Simulation summary

CrRuRh2 [Pmm2, No. 25] | DFT-r2SCAN | mean field temperature 1340 K | Curie Weiss temperature -509 K | magnon bandwidth 470 meV | fastest magnon speed 140 km/s
Ni3Pd3Se8 [R-3m] | DFT-r2SCAN | mean field temperature 229 K
C14H14MnN4O4 [Iba2, No. 45] | r2SCAN+rVV10 | mean field temperature 30 K | Curie Weiss temperature -31 K | magnon bandwidth 3.0 meV | fastest magnon speed 1.5 km/s | slowest magnon speed 0.12 km/s
Rb2NaCu2Cl6 [C2/m, No. 12] | DFT-r2SCAN | mean field temperature 57 K | Curie Weiss temperature 57 K | magnon bandwidth 118 meV